DFT results

Within r2SCAN, tetragonal ordered Ba0.75Ca0.25Mg (space group #123) is found to have an energy above the convex hull of 33 meV/atom, an E_coh of 1.93 eV/atom, a density of states at the Fermi energy of 0.79 per eV per atom, an unrenormalised electronic heat capacity coefficient of 3.72 mJ/(mol K²) and a theoretical density of 2.91 g/cm3.

Within r2SCAN, CaYAg6 (space group Pm-3) is found to have an energy above the convex hull of 68 meV/atom, an E_coh of 3.11 eV/atom, a density of states at the Fermi energy of 0.59 per eV per atom, an unrenormalised electronic heat capacity coefficient of 11.04 mJ/(mol K²) and a theoretical density of 7.96 g/cm3.

hexagonal Ca5Bi3O12 (space group #189) was studied in r2SCAN, where its energy above the convex hull equals 7 meV/atom, its E_coh equals 4.76 eV/atom, its density of states at the Fermi energy equals 0.14 per eV per atom, its unrenormalised electronic heat capacity coefficient equals 6.4 mJ/(mol K²), its theoretical density equals 6.12 g/cm3 and its SOC-corrected formation energy equals -2.121 eV/atom.

Within r2SCAN, tetragonal Ni4PtAl5 (space group #123) is found to have an energy above the convex hull of 30 meV/atom, an E_coh of 4.96 eV/atom, a density of states at the Fermi energy of 0.39 per eV per atom, an unrenormalised electronic heat capacity coefficient of 9.1 mJ/(mol K²), a theoretical density of 7.64 g/cm3 and a SOC-corrected formation energy of -0.726 eV/atom.